Computed values

BrFISc in R3m was studied in vdW-DF2, where its volume of the conventional unit cell (hexagonal axes) equals 304.3 Å³ and its number of formula units Z equals 3. Co$_2$Fe$_7$Lu$_3$ in R-3m was studied in r²SCAN, where its unit-cell volume (hexagonal axes) equals 535.0 Å³ and its number of formula units Z equals 3. CsYTe2 in R3m was studied in vdW-DF3-opt1, where its unit cell volume (hexagonal axes, Z = 3) equals 456.6 Å³. Within PBE, rock-salt NSc is found to have a cell volume (8 atoms) of 92.23 Å³. ordered Cd$_{0.2}$Zn$_{0.8}$Te in I-4 was studied in bond-order (force field), where its cell volume V equals 572.2 Å³ and its number of atoms in the cell equals 20. CaP$_2$Zr in R-3m was studied in r²SCAN, where its unit cell volume (hexagonal axes) equals 255.6 Å³, its number of formula units Z equals 3 and its volume per atom equals 21.30 Å³. Within r²SCAN, PZr in Fm-3m is found to have a unit cell volume of 148.2 Å³ and a number of formula units Z of 4. Within r²SCAN, AlLa$_3$O$_6$ in Pm is found to have a volume of the conventional unit cell of 146.8 Å³ and a number of atoms in the cell of 10. As$_2$Cd$_2$Sr in P-3m1 was studied in LDA, where its unit-cell volume (Z = 1) equals 121.4 Å³ and its volume per atom equals 24.28 Å³. Al$_2$In$_2$Sr$_3$ in Immm was studied in r²SCAN, where its conventional cell volume (Z = 2) equals 456.7 Å³ and its volume per atom equals 32.62 Å³. KNa2VO4 in I-42m was studied in PET-MAD-S 1.6 (machine-learned potential), where its cell volume (Z = 2) equals 238.0 Å³ and its volume per atom equals 14.87 Å³. Cd$_4$Pt in Im-3m was studied in PBEsol, where its unit-cell volume equals 236.0 Å³ and its number of formula units Z equals 2. Ag$_2$BaPt in R3m was studied in r²SCAN, where its unit cell volume (hexagonal axes, 12 atoms) equals 310.8 Å³. rutile TiO2 in P42/mnm was studied in r²SCAN, where its unit cell volume (Z = 2) equals 62.70 Å³. Within PBEsol, TiZn$_2$ Laves phase is found to have a volume of the conventional unit cell of 171.9 Å³ and a number of formula units Z of 4. Within r²SCAN, Al$_3$Ba$_4$Ga$_4$Si in I-42m is found to have a unit cell volume (24 atoms) of 669.8 Å³ and a volume per atom of 27.91 Å³. Within PBEsol, ordered BaSn$_{0.25}$Si$_{0.5}$Ge$_{2.25}$ in Cm is found to have a conventional cell volume of 758.7 Å³, a number of atoms in the cell of 32 and a volume per atom of 23.71 Å³. C$_3$HS$_5$Cl in P1 was studied in r²SCAN+D4, where its unit-cell volume (10 atoms) equals 184.5 Å³. Within r²SCAN, GaMg$_3$N$_3$ in P4/mmm is found to have a cell volume V (7 atoms) of 83.26 Å³. N$_6$Nb$_5$Ta in R3 was studied in PET-OMat-S (machine-learned potential), where its unit cell volume (hexagonal axes) equals 483.4 Å³ and its number of atoms in the cell equals 36. Within r²SCAN, orthorhombic N$_2$SiZn in Pna2$_1$ is found to have a cell volume V of 164.7 Å³ and a number of formula units Z of 4. Within SevenNet-0 (machine-learned potential), ordered Zn$_2$Ge$_{0.5}$Si$_{0.5}$O$_4$ in I-4 is found to have a unit-cell volume of 342.4 Å³ and a number of atoms in the cell of 28. Within SevenNet-l3i5+D3(BJ) (machine-learned potential), HfS$_3$Se$_7$Zr$_4$ in P3m1 is found to have a volume of the unit cell of 357.4 Å³ and a number of formula units Z of 1. Hg$_4$NiTi$_4$ in I4/mmm was studied in r²SCAN, where its unit cell volume equals 338.4 Å³, its number of formula units Z equals 2 and its volume per atom equals 18.80 Å³.